Computed values

When intermetallic HfCuAg [I4mm, tetragonal] is calculated with BEEF-vdW, the electronic DOS in a window of about ±0.2 eV centered on the Fermi energy is 0.607 states/eV per atom, the average electron speed at the Fermi level is 2.781 10⁵ m/s, the orientationally averaged unscreened plasma frequency is 3.212 eV, the basal-plane Drude plasma energy ħω_p is 3.490 eV, the intraband plasma energy for polarisation parallel to the c axis is 2.565 eV and the direction-averaged ρλ is 18.07 10⁻¹⁶ Ω m².
We ran rMGGAC on intermetallic TaCu2Al [P4mm, tetragonal] and found that its electronic DOS in a window of about ±0.2 eV centered on the Fermi energy is 0.372 states/eV per atom and its average electron speed at the Fermi level is 6.092 10⁵ m/s.
We ran DFT (LDA) on intermetallic MnIr3 [Pm-3m, cubic] and found that its electronic DOS in a window of about ±0.2 eV centered on the Fermi energy is 0.900 states/eV per atom, its average electron speed at the Fermi level is 4.703 10⁵ m/s, its spin polarization near the Fermi level is 32.55 % and its largest local spin magnetic moment μ_spin is 2.071 μ_B.
When Si5C3 [P-4m2, tetragonal] is calculated with WC (remark: doubtful), the electronic DOS in a window of about ±0.2 eV centered on the Fermi energy is 0.241 states/eV per atom.
When intermetallic Ta3NbNi2 [Fmm2, orthorhombic] is calculated with DFT (LDA), the electronic DOS in a window of about ±0.2 eV centered on the Fermi energy is 1.055 states/eV per atom.
When hafnium palladium nitride (Hf2PdN) [Cmcm, orthorhombic] (uniaxially strained by +3% along [100]) is calculated with MS1, the electronic DOS in a window of about ±0.2 eV centered on the Fermi energy is 0.610 states/eV per atom.
When intermetallic Cu3Sn [P63/mmc, hexagonal] (biaxially strained by +3% in the (11-20) plane) is calculated with LDA+SOC, the electronic DOS in a window of about ±0.2 eV centered on the Fermi energy is 0.279 states/eV per atom.
We ran DFT (r2SCAN) on intermetallic HfAg2 [P4/nmm, tetragonal] (at p = 5 GPa) and found that its electronic DOS in a window of about ±0.2 eV centered on the Fermi energy is 0.332 states/eV per atom.